Simulation summary

Ca3SbBr2Cl in P4/mmm
functional: MACE-MPA-0 (machine-learned potential)
unit-cell volume: 226.0 Å³
number of atoms in the cell: 7

LuCuGaO4 in R3m
functional: r²SCAN
unit-cell volume (hexagonal axes, Z = 3): 248.6 Å³

MgCuF4 in P21/c
functional: BEEF-vdW
unit-cell volume: 143.3 Å³
number of atoms in the cell: 12
volume per atom: 11.94 Å³

Al3B4N6As in R3m
functional: GGA-PBEsol
unit-cell volume (hexagonal axes): 375.3 Å³
number of atoms in the cell: 42

ZnHgSeTe in R3m
functional: SevenNet-0 (machine-learned potential)
unit-cell volume (hexagonal axes): 359.6 Å³
number of formula units Z: 3
volume per atom: 29.97 Å³

Cu2CdPbS2Se2 in Fmm2
functional: HSE
unit-cell volume: 761.2 Å³
number of formula units Z: 4

KBiHf2O6 in Amm2
functional: PET-OMAD-S (machine-learned potential)
unit-cell volume: 279.0 Å³
number of formula units Z: 2

In5GaAs3Sb3 in Pmm2
functional: r²SCAN
unit-cell volume: 369.1 Å³
number of formula units Z: 1

CaNi5Ge3 in Cmcm
functional: r²SCAN
unit-cell volume: 522.7 Å³
number of atoms in the cell: 36

Mg2Zn3SSe4 in R3m
functional: r²SCAN
unit-cell volume (hexagonal axes): 702.5 Å³
number of formula units Z: 3

Ni3(PO4)2 in R-3m
functional: r2SCANh
unit-cell volume (hexagonal axes): 370.5 Å³
number of formula units Z: 3

NaKSeO4 in I-4
functional: SevenNet-0 (machine-learned potential)
unit-cell volume: 297.6 Å³
number of atoms in the cell: 14
volume per atom: 21.26 Å³

Fe3RuGa12 in Amm2
functional: r2SCAN+rVV10
unit-cell volume (32 atoms): 508.0 Å³
volume per atom: 15.87 Å³

NbTi2MoS8 in P-6m2
functional: LDA
unit-cell volume: 210.8 Å³
number of atoms in the cell: 12
volume per atom: 17.57 Å³

PtCu2Al3 in P4/mmm
functional: GGA-PBEsol
unit-cell volume (6 atoms): 81.04 Å³
volume per atom: 13.51 Å³

CaIr3B2 in P6/mmm
functional: GGA-PBE
unit-cell volume: 80.88 Å³
number of atoms in the cell: 6

ordered In0.5Ga0.5P in P3m1
functional: GGA-PBEsol
unit-cell volume: 272.3 Å³
number of atoms in the cell: 12

Sc3TiP4 in Cmmm
functional: r²SCAN
unit-cell volume (Z = 2): 285.1 Å³
volume per atom: 17.82 Å³

Ca6Al2O in Fm-3m
functional: HSE
unit-cell volume: 971.6 Å³
number of formula units Z: 4
volume per atom: 26.99 Å³

Sc3Al2InN6 in Cm
functional: PET-MAD-S 1.6 (machine-learned potential)
unit-cell volume (Z = 2): 253.4 Å³

Bi2O3 in P-3m1
functional: revTPSS
unit-cell volume: 76.84 Å³
number of atoms in the cell: 5

Ca12BiFe4Al3Zr8Si4O48 in C2
functional: r2SCAN+U
unit-cell volume (160 atoms): 2018 Å³
volume per atom: 12.61 Å³

TaW in Cmmm
functional: GGA-PBE
unit-cell volume: 68.07 Å³
number of formula units Z: 2

ZnGa2GeN4 in Pmn21
functional: GGA-PBE
unit-cell volume (16 atoms): 187.8 Å³

FeNi6 in R-3
functional: r²SCAN
unit-cell volume (hexagonal axes): 224.8 Å³
number of formula units Z: 3
volume per atom: 10.70 Å³

La3IrNi2Sn3 in P-62m
functional: r2SCAN+rVV10
unit-cell volume (9 atoms): 200.2 Å³

Y4SeS2 in R-3m
functional: r2SCAN+rVV10
unit-cell volume (hexagonal axes, 21 atoms): 503.1 Å³

MgIn2SnO6 in R3
functional: r²SCAN
unit-cell volume (hexagonal axes): 358.7 Å³
number of atoms in the cell: 30
volume per atom: 11.96 Å³

V4Mo5 in I4/mmm
functional: r²SCAN
unit-cell volume: 260.6 Å³
number of formula units Z: 2

Mg5ZnO6 in C2/m
functional: GGA-PBEsol
unit-cell volume (Z = 2): 225.6 Å³
volume per atom: 9.399 Å³

In6Al2N3As5 in R3m
functional: GGA-PBEsol
unit-cell volume (hexagonal axes, 48 atoms): 1036 Å³
volume per atom: 21.59 Å³

TiNiH3 in Cmcm
functional: r²SCAN
unit-cell volume: 136.0 Å³
number of formula units Z: 4